r²SCAN+rVV10 with HSE06 band edges predicts that TiRe(100) deposited on La2O2Te(101) (remark: this method failed a lab check: a barrier's change between two metals on one substrate) has an electron barrier of 1.03 eV and a hole barrier of 1.59 eV.
r²SCAN+rVV10 gives Mn5S8 [F-43m] a formation energy of -0.86 eV/atom.
DFT-PBEsol predicts that Al3GaN2As2 [Amm2] has a volume of 15.8 Å³/atom.
DFT-r2SCAN predicts that Ca2Mg5Au3 [Cmc21] has a bulk modulus of 53 GPa.
r²SCAN+U predicts that Sr2YCu2CrO8 [P4/mmm] has a field gradient Vzz (Cu) of -10.3 ×10²¹ V/m², a field gradient's asymmetry (Cu) of 0.00, a quadrupole coupling size (Cu) of 54.8 MHz, a highest NQR line (Cu) of 27.4 MHz, a field gradient Vzz (Cr) of -3.75 ×10²¹ V/m² and a field gradient's asymmetry (Cr) of 0.00.
DFT (LDA) gives CuInPdTi [F-43m, #216] a density of states within about 0.2 eV of the Fermi level of 0.483 states/eV per atom and a mean Fermi velocity of 3.319 10⁵ m/s.
DFT-r2SCAN predicts that PdPu2RbS4 [Cmcm, #63] has a states at the Fermi level per eV per atom of its element (Pd 4d) of 0.54, a states at the Fermi level per eV per atom of its element (Pu 6d) of 0.074, a states at the Fermi level per eV per atom of its element (Pu 5f) of 1.62 and a states at the Fermi level per eV per atom of its element (S 3p) of 0.14.
DFT-HSE06 gives CaCl2-type CaBr2 [Pnnm] a theoretical band gap of 5.85 eV.